Simulation summary

triclinic C₂₆H₃₁NO₄ (space group P1)
functional: r2SCAN+rVV10
calculated smallest direct gap: 3.64 eV